CdZnTe2(100) [P-4m2] [zincblende (110)]/MgSc2S4(110) [Fd-3m]
functional: r2SCAN+rVV10
work of separation: 0.541 J/m²
shortest distance across: 2.52 Å
interface dipole: 0.922 eV

YSi2(10-11) [P6/mmm]/CaP(10-10) [P-62m]
functional: r2SCAN+rVV10
remark: this method failed a lab check: work of separation
work of separation: 1.32 J/m²

rhombohedral perovskite-type LaAlO3(10−10)/Pt(111) interface
functional: r2SCAN+rVV10
remark: this method failed a lab check: a work of adhesion's change between two substrates
work of separation: 1.13 J/m²
work of adhesion (at most twice the metal's surface energy): 1.13 J/m²
contact angle: 117 degrees

Lu2Sn2O7(110) [Fd-3m]/GeTe(11-20) [R3m], lattice match 2
functional: r2SCAN+rVV10
work of separation: 0.601 J/m²
shortest distance across: 1.81 Å
interface dipole: -0.429 eV

Pm-3m Sr3BiN(110) on I-42d CuGaS2(110)
functional: r2SCAN+rVV10
work of separation: 1.09 J/m²
shortest distance across: 1.86 Å
interface dipole: -3.00 eV

Ag(100) [Fm-3m]/ZrSi2(010) [Cmcm]
functional: r2SCAN+rVV10
work of separation: 2.26 J/m²
shortest distance across: 2.50 Å
contact potential: 0.0876 eV

InS(010) [Pnnm]/SrIn2P2(10-10) [P6_3/mmc]
functional: r2SCAN+rVV10
work of separation: 0.70 J/m²
shortest distance across: 2.56 Å
interface dipole: 2.66 eV

SrSn2As2(0001) [R-3m]/Zr5Te6(11-20) [P-3m1]
functional: r2SCAN+rVV10
work of separation: 0.76 J/m²
shortest distance across: 2.99 Å
contact potential: -0.04 eV